C14 Cr₂Ti [P6₃/mmc] by r2SCAN → imaginary part of the interband dielectric function at 3 eV 24, imaginary part of the interband dielectric function at 5 eV 8.6
Nb₃I₇Br [Cm] by r2SCAN+rVV10 → ΔV_vac across the monolayer 0.33 eV, monolayer total magnetic moment 1 μB per formula unit, monolayer thickness t (top to bottom atomic plane) 3.86 Å, monolayer strain on release from the crystal 0.0 %, bulk interlayer spacing 6.97 Å, shortest interlayer contact 3.84 Å
CaInAlS₄ (calcium indium aluminum sulfide) [Cmcm], (001) surface, outermost layer a half-occupied layer of Ca, subsurface S, from the bulk band edges by r2SCAN → CBM depth below vacuum 2.99 eV
CsPuIrO₆ (cesium plutonium iridium oxide) [C2/m] by r2SCAN+U → average volume per atom 16.9 Å³/atom
Y₃NiSn₃Ge₂ (yttrium nickel tin germanide) [P-62m] by r2SCAN → average volume per atom 22.2 Å³/atom
La₄IrPtAg₂ intermetallic [P2/m] by r2SCAN → density of states at the Fermi energy including spin-orbit interaction 0.75 per eV per atom
Nb₂Se₅ (niobium selenide) [Pmmn], using the V₂Se₅ cell parameters by HSE06+D3(BJ) → calculated band gap Eg 0.00 eV
Sr₂TaVO₆ (strontium tantalum vanadium oxide) [I4/m] by r2SCAN+U → ΔE_hull 0.0 meV atom⁻¹, ρ_calc 6.71 g/cm3, SOC-corrected formation energy -3.247 eV atom⁻¹